DFT results

Nb5Ir3 (space group P63/mcm) was studied in DFT (PBE), where its unit cell volume (16 atoms) equals 277.6 Å³ and its volume per atom equals 17.35 Å³.
Li₂ZnSiS₄ (space group No. 82) was studied in r2SCAN+D4, where its cell volume (Z = 2) equals 305.5 Å³ and its volume per atom equals 19.09 Å³.
manganese cobalt silicide (Mn₅Co₆Si) (space group No. 71) was studied in DFT (PBEsol), where its volume of the conventional unit cell (24 atoms) equals 263.0 Å³ and its volume per atom equals 10.96 Å³.
the Pd-Al compound PdAl₂ (space group No. 189) was studied in MACE-MPA-0 (machine-learned potential), where its unit-cell volume equals 138.7 Å³ and its number of atoms in the cell equals 9.
Within PBE0, hafnium pyrophosphate (space group No. 2) is found to have a volume of the conventional unit cell of 1157 Å³, a number of atoms in the cell of 80 and a volume per atom of 14.46 Å³.
Within DFT (PBEsol), Ga₄Al₂N₃AsP₂ (space group No. 146) is found to have a unit-cell volume (hexagonal axes, Z = 3) of 559.7 Å³.
Fe3CoPtNi7 (space group Pmm2) was studied in EAM (force field), where its unit-cell volume (12 atoms) equals 135.2 Å³ and its volume per atom equals 11.27 Å³.
Within optB88-vdW, sodium lithium sulfide (NaLiS₂) (space group No. 119) is found to have a unit cell volume of 206.4 Å³ and a number of formula units Z of 2.
Within PBEsol+D3(BJ), I-AuBr (space group I41/amd) is found to have a unit-cell volume (Z = 8) of 404.5 Å³.
cubic perovskite lead metastannate (space group No. 221) was studied in DFT (PBE), where its cell volume equals 71.19 Å³, its number of formula units Z equals 1 and its volume per atom equals 14.24 Å³.
Ba4Ca2YAgHf8O24 (space group Pm) was studied in DFT (r2SCAN), where its unit cell volume equals 548.4 Å³ and its number of formula units Z equals 1.
Within DFT (r2SCAN), Y2Al2C3 (space group R-3m) is found to have a conventional cell volume (hexagonal axes) of 586.7 Å³, a number of formula units Z of 6 and a volume per atom of 13.97 Å³.
TiWVC (space group P63mc) was studied in DFT-LDA, where its volume of the conventional unit cell (8 atoms) equals 100.0 Å³.
Within SevenNet-l3i5 (machine-learned potential), bismuth aluminum oxide (BiAlO₃) (space group No. 160) is found to have a volume of the conventional unit cell (hexagonal axes, 15 atoms) of 172.3 Å³.
nickel boride (NiB₂) (space group No. 194) was studied in r2SCAN+SOC, where its volume of the unit cell (6 atoms) equals 47.77 Å³.
wurtzite gallium arsenide was studied in GFN1-xTB (tight binding), where its unit cell volume equals 96.28 Å³ and its number of atoms in the cell equals 4.
Within DFT (PBEsol), K2NiF4-type rubidium tetrafluorozincate is found to have a cell volume of 232.3 Å³, a number of formula units Z of 2 and a volume per atom of 16.59 Å³.
Within AM05, the In-Sn compound In₄Sn (space group No. 12) is found to have a cell volume V of 259.5 Å³ and a number of atoms in the cell of 10.
Within hybrid DFT (HSE06), SrAu2In5 (space group C2/m) is found to have a volume of the conventional unit cell (Z = 2) of 398.6 Å³.
copper tungsten selenide (Cu₄WSe₅) (space group No. 82) was studied in r2SCAN+rVV10, where its unit-cell volume equals 433.8 Å³, its number of formula units Z equals 2 and its volume per atom equals 21.69 Å³.
Within PET-OMat-S (machine-learned potential), Au2Cu2BiSb (space group I4mm) is found to have a unit cell volume (Z = 2) of 237.9 Å³.
Within PBE+U, the Eu-Rh-Ag compound Eu₂Rh₃Ag₇ (space group No. 10) is found to have a unit cell volume of 246.5 Å³ and a number of atoms in the cell of 12.
Within B1WC, lead sulfide (space group No. 38) is found to have a unit cell volume of 343.8 Å³ and a number of formula units Z of 6.
Within r2SCAN+U, calcium iron oxide (Ca₁₄Fe₄O₁₉) (space group No. 12) is found to have a volume of the conventional unit cell of 989.4 Å³ and a number of formula units Z of 2.
silver orthovanadate (space group No. 215) was studied in WC, where its cell volume equals 118.5 Å³ and its number of atoms in the cell equals 8.
Within DFT (r2SCAN), Zr5Ti (space group P-62m) is found to have a volume of the unit cell (6 atoms) of 134.7 Å³.
the Mn-Ni-Ga compound Mn₂Ni₃Ga (space group No. 164) was studied in DFT (r2SCAN), where its unit-cell volume equals 73.02 Å³, its number of atoms in the cell equals 6 and its volume per atom equals 12.17 Å³.
Within PBEsol+D3, PbSiCl6 (space group P312) is found to have a cell volume (8 atoms) of 223.2 Å³ and a volume per atom of 27.90 Å³.
Within DFT (PBEsol), the Nb-W compound NbW₂ (space group No. 139) is found to have a unit cell volume of 97.29 Å³ and a number of atoms in the cell of 6.
Within DFT (PBE), rutile GeO2 (space group P42/mnm) is found to have a unit-cell volume of 57.75 Å³ and a number of formula units Z of 2.
Cs₂Ba₂NH₃ (space group No. 166) was studied in r2SCAN+rVV10, where its volume of the conventional unit cell (hexagonal axes) equals 627.1 Å³ and its number of atoms in the cell equals 24.
silver indium telluride (space group No. 122) was studied in DFT (PBEsol), where its volume of the conventional unit cell (16 atoms) equals 528.1 Å³.